Simulation summary

Q: What does PBEsol give for BaZn<sub>4</sub>La intermetallic in F-43m, cubic?
A: The unit cell volume is 519.1 Å³, the number of formula units Z is 4 and the volume per atom is 21.63 Å³.